crystal & symmetry & method & result \\
\hline
triclinic Be₃SiO₅ & P1̄, no. 2 & harmonic phonons in HSE06 (as a correction to r2SCAN's) & HSE06 frequency of the softest zone-centre optic mode (negative when imaginary) 135 cm⁻¹; highest zone-centre mode wavenumber from HSE06 neglecting LO/TO splitting 1136 cm⁻¹; HSE06 frequency of the lowest cell-doubling zone-boundary mode (imaginary modes shown as negative) 36 cm⁻¹; largest imaginary phonon frequency (HSE06, given as negative, 0 if none) 0 cm⁻¹; highest phonon frequency calculated with HSE06 1202 cm⁻¹; HSE06 mean phonon frequency ⟨ω⟩ 602 cm⁻¹ \\
tetragonal MgCdSe₂ & P4̄m2, no. 115 & harmonic phonons in HSE06 (as a correction to r2SCAN's) & HSE06 frequency of the softest zone-centre optic mode (negative when imaginary) 63 cm⁻¹; highest zone-centre mode wavenumber from HSE06 neglecting LO/TO splitting 283 cm⁻¹; HSE06 frequency of the lowest cell-doubling zone-boundary mode (imaginary modes shown as negative) 38 cm⁻¹; largest imaginary phonon frequency (HSE06, given as negative, 0 if none) 0 cm⁻¹; highest phonon wavenumber from the HSE06 hybrid functional 318 cm⁻¹; HSE06 mean phonon frequency ⟨ω⟩ 156 cm⁻¹ \\